DFT results

r²SCAN+rVV10 shifted to the HSE06 gap run on orthorhombic BaAgScTe3 in Cmcm finished: calculated absorption onset energy minus bandgap = 0.37 eV, direct absorption edge (α = 10 μm⁻¹) = 2.25 eV, direct optical absorption coefficient α at λ = 589 nm = 5.2 per μm, ideal solar cell efficiency for a 0.5 μm thick absorber with direct absorption only = 20.6 %
r²SCAN+U shifted to the HSE06 gap run on orthorhombic LiPdCrO4 in Imma finished: calculated absorption onset energy minus bandgap = 0.47 eV, direct absorption edge (α = 10 μm⁻¹) = 2.90 eV, direct optical absorption coefficient α at λ = 589 nm = 0.00 per μm, ideal solar cell efficiency for a 0.5 μm thick absorber with direct absorption only = 9.1 %
r²SCAN+rVV10 shifted to the HSE06 gap run on monoclinic K2Cu2HgBr6 in C2/m finished: calculated absorption onset energy minus bandgap = 0.26 eV, direct absorption edge (α = 10 μm⁻¹) = 2.07 eV, direct optical absorption coefficient α at λ = 589 nm = 11 per μm, ideal solar cell efficiency for a 0.5 μm thick absorber with direct absorption only = 25.1 %
r²SCAN+rVV10 shifted to the HSE06 gap run on monoclinic K2USnSe4 in P2/m finished: calculated absorption onset energy minus bandgap = 0.40 eV, direct absorption edge (α = 10 μm⁻¹) = 2.34 eV, direct optical absorption coefficient α at λ = 589 nm = 2.8 per μm, ideal solar cell efficiency for a 0.5 μm thick absorber with direct absorption only = 18.9 %